Simulation summary

formula & space group & system & measured & method & calculated band gap [eV] \\
\hline
2H-InCuO2 & P63/mmc & - & - & DFT-HSE06 & 1.69 \\
monoclinic Na$_2$SrP$_2$S$_6$·8H$_2$O & C2/c & - & - & DFT-HSE06 & 4.52 \\
cubic HfAuIn & F$\bar{4}$3m & +1% biaxial strain in the (001) plane & - & PBE0 & 1.16 \\
Ba3GaAlSi2 & No. 44 & - & - & DFT-r2SCAN & 0.00 \\
trigonal NbMo$_3$Se$_6$Te$_2$ & P3m1 & at 4 GPa & - & HSE06+D3(BJ) & 0.00 \\
orthorhombic Nb$_2$Fe$_3$Pt$_3$ & Pmmm & - & - & PBEsol+DMFT & 0.00 \\
tetragonal CuInGeS$_4$ & I$\bar{4}$ & - & - & DFT-HSE06 & 2.41 \\
B4 MgSe & - & +2% biaxial strain in the (0001) plane, other dimensions held & unstrained MgSe (zinc blende, F-43m): band gap = 4.05 eV (300 K) & evGW0@PBEsol & 4.09 \\